Computed values

| crystal | symmetry | theory | result |
|---|---|---|---|
| Fe2 Ge2 Mn1 Ni1 | P3m1 | MACE-MPA-0 (machine-learned potential) | cell volume (Z = 1) 73.64 Å³ |
| Cr1 Fe1 Mn1 Se4 | P4₁22 | r2SCAN | unit cell volume (Z = 4) 602.3 Å³ |